DFT-r2SCAN gives orthorhombic Pt9 Si1 (Pmma, #51) a magnetic moment of 0.00 μB/atom.